DFT results

r2SCAN shifted to the HSE06 gap predicts that AuAsOSe [P21, no. 4] has a long-wavelength index of refraction of 2.47, an electronic part of the relative permittivity (ε_el) of 6.11, a real part of the complex refractive index at 589 nm of 2.68, a double refraction at long wavelengths of 0.212, a birefringence at 589 nm of 0.287 and a direct absorption onset at α = 1 μm⁻¹ of 2.71 eV.
r2SCAN+rVV10 shifted to the HSE06 gap predicts that TlLiPo [P4/nmm, no. 129] has a long-wavelength index of refraction of 3.43, an electronic part of the relative permittivity (ε_el) of 11.7, a real part of the complex refractive index at 589 nm of 4.99, a double refraction at long wavelengths of 0.086, a birefringence at 589 nm of 0.372 and a direct absorption onset at α = 1 μm⁻¹ of 1.67 eV.
r2SCAN+rVV10 shifted to the HSE06 gap predicts that RhRb4SbCl12 [P4/mmm, no. 123] has a long-wavelength index of refraction of 1.91, an electronic part of the relative permittivity (ε_el) of 3.66, a real part of the complex refractive index at 589 nm of 1.68, a double refraction at long wavelengths of 0.058, a birefringence at 589 nm of 0.074 and a direct absorption onset at α = 1 μm⁻¹ of 1.40 eV.
r2SCAN shifted to the HSE06 gap gives TiSi2O6 [C2/c] a long-wavelength index of refraction of 1.80, an electronic part of the relative permittivity (ε_el) of 3.24, a real part of the complex refractive index at 589 nm of 1.83, a double refraction at long wavelengths of 0.085, a birefringence at 589 nm of 0.096 and an Abbe coefficient of 34.
r2SCAN+rVV10 shifted to the HSE06 gap gives C2H5Li2NO6S [Pna21] a long-wavelength index of refraction of 1.57, an electronic part of the relative permittivity (ε_el) of 2.46, a real part of the complex refractive index at 589 nm of 1.58, a double refraction at long wavelengths of 0.078, a birefringence at 589 nm of 0.083 and an Abbe coefficient of 76.
r2SCAN shifted to the HSE06 gap gives Na4ZnU3N8 [R-3m] a long-wavelength index of refraction of 2.55, an electronic part of the relative permittivity (ε_el) of 6.51, a real part of the complex refractive index at 589 nm of 2.75, a double refraction at long wavelengths of 0.530, a birefringence at 589 nm of 0.659 and a direct absorption onset at α = 1 μm⁻¹ of 2.62 eV.
r2SCAN shifted to the HSE06 gap gives SnCuLaS3 [Pnma, no. 62] a long-wavelength index of refraction of 3.06, an electronic part of the relative permittivity (ε_el) of 9.34, a real part of the complex refractive index at 589 nm of 3.50, a double refraction at long wavelengths of 0.112, a birefringence at 589 nm of 0.321 and a direct absorption onset at α = 1 μm⁻¹ of 1.75 eV.
r2SCAN shifted to the HSE06 gap predicts that SnPbLi2SeS3 [Cm, no. 8] has a long-wavelength index of refraction of 2.57, an electronic part of the relative permittivity (ε_el) of 6.63, a real part of the complex refractive index at 589 nm of 2.83, a double refraction at long wavelengths of 0.074, a birefringence at 589 nm of 0.127 and an Abbe coefficient of 6.9.
r2SCAN+rVV10 shifted to the HSE06 gap gives PaTmPb2S6 [R3, no. 146] a long-wavelength index of refraction of 2.64, an electronic part of the relative permittivity (ε_el) of 7.00, a real part of the complex refractive index at 589 nm of 2.86, a double refraction at long wavelengths of 0.085, a birefringence at 589 nm of 0.102 and an Abbe coefficient of 9.1.
r2SCAN+rVV10 shifted to the HSE06 gap predicts that ZnSmCsTe3 [Cmcm, no. 63] has a long-wavelength index of refraction of 2.54, an electronic part of the relative permittivity (ε_el) of 6.47, a real part of the complex refractive index at 589 nm of 2.88, a double refraction at long wavelengths of 0.173, a birefringence at 589 nm of 0.407 and a direct absorption onset at α = 1 μm⁻¹ of 2.18 eV.
r2SCAN shifted to the HSE06 gap gives ZrAl2Ba3O8 [P-3m1, no. 164] a long-wavelength index of refraction of 1.87, an electronic part of the relative permittivity (ε_el) of 3.50, a real part of the complex refractive index at 589 nm of 1.90, a double refraction at long wavelengths of 0.041, a birefringence at 589 nm of 0.043 and an Abbe coefficient of 41.
r2SCAN shifted to the HSE06 gap predicts that Rb2IClF6 [P1] has a long-wavelength index of refraction of 1.61, an electronic part of the relative permittivity (ε_el) of 2.59, a real part of the complex refractive index at 589 nm of 1.64, a double refraction at long wavelengths of 0.072, a birefringence at 589 nm of 0.095 and an Abbe coefficient of 27.
r2SCAN shifted to the HSE06 gap gives AuRbF6 [R-3, no. 148] a long-wavelength index of refraction of 1.68, an electronic part of the relative permittivity (ε_el) of 2.83, a real part of the complex refractive index at 589 nm of 1.71, a double refraction at long wavelengths of 0.027, a birefringence at 589 nm of 0.029 and an Abbe coefficient of 29.
r2SCAN shifted to the HSE06 gap predicts that HfNaRbF6 [P-31c, no. 163] has a long-wavelength index of refraction of 1.38, an electronic part of the relative permittivity (ε_el) of 1.90, a real part of the complex refractive index at 589 nm of 1.39, a double refraction at long wavelengths of 0.007, a birefringence at 589 nm of 0.007 and an Abbe coefficient of 91.
r2SCAN+U shifted to the HSE06 gap predicts that TiCrBiO6 [P42nm, no. 102] has a long-wavelength index of refraction of 2.40, an electronic part of the relative permittivity (ε_el) of 5.78, a real part of the complex refractive index at 589 nm of 2.60, a double refraction at long wavelengths of 0.218, a birefringence at 589 nm of 0.215 and a direct absorption onset at α = 1 μm⁻¹ of 2.31 eV.
r2SCAN+U+rVV10 shifted to the HSE06 gap predicts that Cr3TeBr7 [P3m1, no. 156] has a long-wavelength index of refraction of 2.37, an electronic part of the relative permittivity (ε_el) of 5.59, a real part of the complex refractive index at 589 nm of 2.67, a double refraction at long wavelengths of 0.123, a birefringence at 589 nm of 0.205 and a direct absorption onset at α = 1 μm⁻¹ of 2.40 eV.
r2SCAN+U+rVV10 shifted to the HSE06 gap gives NiKAsCl6 [P312, no. 149] a long-wavelength index of refraction of 1.93, an electronic part of the relative permittivity (ε_el) of 3.74, a real part of the complex refractive index at 589 nm of 2.00, a double refraction at long wavelengths of 0.053, a birefringence at 589 nm of 0.062 and an Abbe coefficient of 19.
r2SCAN+U shifted to the HSE06 gap predicts that RaCoP2O7 [P-1] has a long-wavelength index of refraction of 1.68, an electronic part of the relative permittivity (ε_el) of 2.83, a real part of the complex refractive index at 589 nm of 1.70, a double refraction at long wavelengths of 0.024, a birefringence at 589 nm of 0.026 and an Abbe coefficient of 68.
r2SCAN+rVV10 shifted to the HSE06 gap predicts that C12H16CaCl2N4O4 [C2/c, no. 15] has a long-wavelength index of refraction of 1.71, an electronic part of the relative permittivity (ε_el) of 2.93, a real part of the complex refractive index at 589 nm of 1.75, a double refraction at long wavelengths of 0.240, a birefringence at 589 nm of 0.266 and an Abbe coefficient of 27.
r2SCAN+U+rVV10 shifted to the HSE06 gap predicts that VCdTlBr6 [C2, no. 5] has a long-wavelength index of refraction of 2.04, an electronic part of the relative permittivity (ε_el) of 4.17, a real part of the complex refractive index at 589 nm of 2.22, a double refraction at long wavelengths of 0.049, a birefringence at 589 nm of 0.167 and a direct absorption onset at α = 1 μm⁻¹ of 2.24 eV.
r2SCAN shifted to the HSE06 gap + spin-orbit coupling gives CsRb3I4 [Cmmm] a long-wavelength index of refraction of 1.70, an electronic part of the relative permittivity (ε_el) of 2.89, a real part of the complex refractive index at 589 nm of 1.74, a double refraction at long wavelengths of 0.001, a birefringence at 589 nm of 0.001 and an Abbe coefficient of 26.
r2SCAN shifted to the HSE06 gap gives potassium hexafluoroniobate [P42/mcm, no. 132] a long-wavelength index of refraction of 1.49, an electronic part of the relative permittivity (ε_el) of 2.21, a real part of the complex refractive index at 589 nm of 1.50, a double refraction at long wavelengths of 0.003, a birefringence at 589 nm of 0.003 and an Abbe coefficient of 56.
r2SCAN shifted to the HSE06 gap gives bismuth(III) phosphate [I41/amd, no. 141] a long-wavelength index of refraction of 1.95, an electronic part of the relative permittivity (ε_el) of 3.80, a real part of the complex refractive index at 589 nm of 1.99, a double refraction at long wavelengths of 0.106, a birefringence at 589 nm of 0.110 and an Abbe coefficient of 37.
r2SCAN+rVV10 shifted to the HSE06 gap predicts that Sc2BaTe4 [Cmcm, no. 63] has a long-wavelength index of refraction of 3.04, an electronic part of the relative permittivity (ε_el) of 9.25, a real part of the complex refractive index at 589 nm of 3.82, a double refraction at long wavelengths of 0.102, a birefringence at 589 nm of 0.304 and a direct absorption onset at α = 1 μm⁻¹ of 1.36 eV.